Sr$_{2}$Zn$_{3}$ (space group Cmce) was studied in r2SCAN meta-GGA, where its zz component of the Sr electric-field-gradient tensor in its principal axis system equals -3.13 ×10²¹ V/m², its η$_{Q}$(Sr) equals 0.86, its magnitude of e²qQ/h at the Sr site equals 23.1 MHz and its max. NQR freq. (Sr) equals 3.61 MHz.

Within r2SCAN meta-GGA, CoIrNbRh (space group Pmmm) is found to have a zz component of the Nb electric-field-gradient tensor in its principal axis system of 2.47 ×10²¹ V/m², a η$_{Q}$(Nb) of 0.36, a magnitude of e²qQ/h at the Nb site of 19.1 MHz, a max. NQR freq. (Nb) of 3.15 MHz, a zz component of the Co electric-field-gradient tensor in its principal axis system of -3.81 ×10²¹ V/m² and a η$_{Q}$(Co) of 0.63.